DFT results

With r2SCAN, we obtain for arsenopyrite-type FeAsSe a unit cell volume (12 atoms) of 188.2 Å³.
Calculations on SrTaNb2O6 [Amm2] with LDA yield a volume of the conventional unit cell (Z = 2) of 245.9 Å³.
With r2SCAN, we obtain for Sc2TiInN [P4/mmm] a volume of the conventional unit cell (Z = 1) of 83.54 Å³ and a volume per atom of 16.71 Å³.
Calculations on Na3AlAs2 [Ibam] with r2SCAN+rVV10 yield a volume of the unit cell of 567.6 Å³ and a number of atoms in the cell of 24.
With HSE06, we obtain for Hf2ZrTaSi2 [Fmm2] a cell volume V (Z = 4) of 432.3 Å³ and a volume per atom of 18.01 Å³.
With PBE, we obtain for LiYGa4 [P-6m2] a volume of the conventional unit cell (6 atoms) of 113.9 Å³.
With r2SCANh, we obtain for LaPt [Cmcm] a unit cell volume of 202.4 Å³ and a number of atoms in the cell of 8.
With LDA, we obtain for Zr2PS2 [R-3m] a conventional cell volume (hexagonal axes, Z = 3) of 294.8 Å³.